Calculated properties

r2SCAN meta-GGA run on Mo₃Ru₂Cu₃ in P-4m2 finished: cell volume = 109.4 Å³, number of formula units Z = 1